Computed values

DFT-PBEsol run on SnNaF2Br(010) slab (P2_1/m, #11), 8.1 Å film finished: average nearest-neighbour interatomic distance = 2.297 Å, slab thickness d between the centres of the outermost atoms = 6.313 Å, shortest interatomic distance = 2.083 Å
DFT-PBEsol run on Zr2CO (R-3m, #166), on the lattice of Zr2CN finished: average nearest-neighbour interatomic distance = 2.284 Å, average O-site bond length (6 nearest neighbors) = 2.361 Å
r²SCAN+D3(BJ) run on BiZnI (Cmcm, #63), +1.6% uniaxial strain along [001], other dimensions held finished: average nearest-neighbour interatomic distance = 2.693 Å, minimum distance from Zn to its nearest neighbors = 2.690 Å, maximum distance from Zn to its first-shell neighbors = 2.698 Å
DFT-r2SCAN run on Ga3InN2As2(010) slab (Cm, #8), 9.0 Å film finished: average nearest-neighbour interatomic distance = 2.095 Å, slab thickness d between the centres of the outermost atoms = 8.643 Å, shortest interatomic distance = 1.876 Å
DFT-PBEsol run on fcc Co(111) slab, 14.0 Å film finished: average nearest-neighbour interatomic distance = 2.417 Å, slab thickness d between the centres of the outermost atoms = 11.91 Å, shortest interatomic distance = 2.399 Å
DFT-PBEsol run on Al3GaBAs5(100) slab (Imm2, #44), 5.8 Å film finished: average nearest-neighbour interatomic distance = 2.343 Å, slab thickness d between the centres of the outermost atoms = 4.506 Å, shortest interatomic distance = 2.046 Å
DFT-r2SCAN run on BaNbAuAs2 (I-4m2), on the lattice of BaNbNiAs2 finished: average nearest-neighbour interatomic distance = 2.743 Å, average Au-site bond length (4 nearest neighbors) = 2.586 Å
DFT-r2SCAN run on CoMn3V2Si2(11-20) slab (R3m, #160), 7.9 Å film (remark: doubtful) finished: average nearest-neighbour interatomic distance = 2.381 Å, slab thickness d between the centres of the outermost atoms = 6.436 Å, shortest interatomic distance = 2.281 Å
rVV10 run on P2S3 (P-1, #2), on the lattice of As2S3 finished: average nearest-neighbour interatomic distance = 2.169 Å, average P-site bond length (3 nearest neighbors) = 2.184 Å
DFT-r2SCAN run on Sr4Cu2Al3 (C2/m), (110) surface, 15.5 Å film finished: average nearest-neighbour interatomic distance = 2.774 Å, slab thickness d between the centres of the outermost atoms = 14.85 Å, shortest interatomic distance = 2.333 Å
DFT-PBEsol run on ZnLaAs2, (100)-cut slab, about 8 Å thick (on the ordered crystal's own axes), with Ag for the outermost Zn finished: average nearest-neighbour interatomic distance = 2.619 Å, z_max − z_min of the atomic positions = 7.953 Å, nearest-neighbor distance between a substituted site and the rest of the film = 2.454 Å
DFT-r2SCAN run on SnPdAg2F8(110) slab (P-1, #2), 11.2 Å film finished: average nearest-neighbour interatomic distance = 2.040 Å, slab thickness d between the centres of the outermost atoms = 10.40 Å, shortest interatomic distance = 1.942 Å
DFT-PBEsol run on Fe3B (Pnma, #62), +2% biaxial strain in the (010) plane, other dimensions held finished: average nearest-neighbour interatomic distance = 2.069 Å, minimum distance from Fe to its nearest neighbors = 2.054 Å, maximum distance from Fe to its first-shell neighbors = 2.122 Å
DFT-r2SCAN run on V2O3(100) slab (C2/m, #12), 9.9 Å film finished: average nearest-neighbour interatomic distance = 1.901 Å, slab thickness d between the centres of the outermost atoms = 9.240 Å, shortest interatomic distance = 1.772 Å
DFT-HSE06 run on MgHg2ZnS4 (R3m), (11-20) surface, 4.0 Å film finished: average nearest-neighbour interatomic distance = 2.313 Å, slab thickness d between the centres of the outermost atoms = 2.557 Å, shortest interatomic distance = 2.202 Å
DFT-r2SCAN run on Sc3AgAl3Ge2 (P-62m), (10-10) surface, 17.5 Å film finished: average nearest-neighbour interatomic distance = 2.670 Å, slab thickness d between the centres of the outermost atoms = 16.26 Å, shortest interatomic distance = 2.586 Å
DFT-r2SCAN run on SbSO (I4/mmm, #139), on the lattice of BiSO finished: average nearest-neighbour interatomic distance = 2.228 Å, average Sb-site bond length (4 nearest neighbors) = 2.309 Å
HSE06+D3 run on Ti2Br3ClI2 (Pm, #6), +4.5% shear strain between [001] and [010] finished: average nearest-neighbour interatomic distance = 2.537 Å, minimum distance from I to its nearest neighbors = 2.712 Å, maximum distance from I to its first-shell neighbors = 2.833 Å
DFT-PBEsol run on AlCu4Pt2 (R3m, #160), on the lattice of Ni2Cu4Al finished: average nearest-neighbour interatomic distance = 2.440 Å, average Pt-site bond length (12 nearest neighbors) = 2.623 Å
DFT-PBEsol run on Cu2Ni3Co3 (Pmn2_1, #31), +1.5% shear strain between [010] and [100] finished: average nearest-neighbour interatomic distance = 2.428 Å, minimum distance from Ni to its nearest neighbors = 2.420 Å, maximum distance from Ni to its first-shell neighbors = 2.501 Å
DFT-PBEsol run on Al5IrFe4 (P4/mmm, #123), +1.6% biaxial strain in the (001) plane, other dimensions held finished: average nearest-neighbour interatomic distance = 2.506 Å, minimum distance from Al to its nearest neighbors = 2.495 Å, maximum distance from Al to its first-shell neighbors = 3.139 Å
r²SCAN+D3(BJ) run on Y2SeO5 (Aem2, #39), on the lattice of Bi2SeO5 finished: average nearest-neighbour interatomic distance = 1.936 Å, avg. 1NN shell distance (Y site) = 2.206 Å
DFT-r2SCAN run on NiPd5GeSi2(010) slab (Amm2, #38), 16.9 Å film finished: average nearest-neighbour interatomic distance = 2.382 Å, slab thickness d between the centres of the outermost atoms = 15.26 Å, shortest interatomic distance = 2.289 Å
r²SCAN+D3(BJ) run on Mo2W2S5Te3 (P3m1, #156), -2.4% uniaxial strain along [11-20], other dimensions held finished: average nearest-neighbour interatomic distance = 2.477 Å, minimum distance from W to its nearest neighbors = 2.402 Å, maximum distance from W to its first-shell neighbors = 2.710 Å